TiBr₃ in P1̄ / r2SCAN+U+rVV10 / elastic constant (C24): 0.0 GPa / elastic constant (C25): 1.4 GPa / elastic constant (C26): 0.0 GPa / elastic constant (C34): -0.1 GPa / elastic constant (C35): -0.3 GPa / elastic constant (C36): 0.1 GPa
NiPt in Pmmn / r2SCAN meta-GGA / elastic constant (C11): 382 GPa / elastic constant (C12): 169 GPa / elastic constant (C22): 283 GPa / elastic constant (C23): 209 GPa / elastic constant (C33): 356 GPa
Ca₄SnS₅ in I4 / r2SCAN meta-GGA / elastic constant (C16): -12.7 GPa
ordered Cd₀.₅Zn₀.₅Se in Cm / r2SCAN+rVV10 and r2SCAN / elastic constant (C11): 98.9 GPa / elastic constant (C12): 37.0 GPa / elastic constant (C13): 46.0 GPa / elastic constant (C22): 92.1 GPa / elastic constant (C23): 49.1 GPa / elastic constant (C33): 90.1 GPa
Mg₆MnN₅ in P6₃/mcm / r2SCAN meta-GGA (remark: elastically unstable) / elastic constant (C11): 190 GPa / elastic constant (C12): 107 GPa / elastic constant (C13): 37.0 GPa / elastic constant (C33): 247 GPa / elastic constant (C44): -17.2 GPa
LaNb₈O₁₄ in Pbam / r2SCAN meta-GGA / elastic constant (C44): 116 GPa / elastic constant (C55): 125 GPa / elastic constant (C66): 120 GPa
MnIn2Se3S in P1 / r2SCAN+rVV10 / elastic constant (C11): 45.2 GPa / elastic constant (C12): 28.2 GPa / elastic constant (C13): 28.7 GPa / elastic constant (C22): 45.2 GPa / elastic constant (C23): 28.7 GPa / elastic constant (C33): 49.8 GPa
V₃Mn₅ in Cmmm / r2SCAN meta-GGA / elastic constant (C44): 66.6 GPa / elastic constant (C55): 92.4 GPa / elastic constant (C66): 95.0 GPa
ScZr₅ in Cm / r2SCAN meta-GGA / elastic constant (C44): 47.5 GPa / elastic constant (C55): 45.7 GPa / elastic constant (C66): 41.6 GPa / elastic constant (C15): -3.7 GPa / elastic constant (C25): -1.7 GPa / elastic constant (C35): 2.9 GPa
C14H4S12 in P-1 / r2SCAN+rVV10 / elastic constant (C24): -2.5 GPa / elastic constant (C25): -0.3 GPa / elastic constant (C26): -2.0 GPa / elastic constant (C34): 3.5 GPa / elastic constant (C35): -3.6 GPa / elastic constant (C36): 0.2 GPa
TiPt9Al2 in P4/mmm / r2SCAN meta-GGA / elastic constant (C11): 357 GPa / elastic constant (C12): 198 GPa / elastic constant (C13): 198 GPa / elastic constant (C33): 355 GPa / elastic constant (C44): 118 GPa / elastic constant (C66): 121 GPa
Cr(SO4)2 in P1 / r2SCAN+U / elastic constant (C11): 75.5 GPa / elastic constant (C12): 26.6 GPa / elastic constant (C13): 34.3 GPa / elastic constant (C22): 74.2 GPa / elastic constant (C23): 39.3 GPa / elastic constant (C33): 68.1 GPa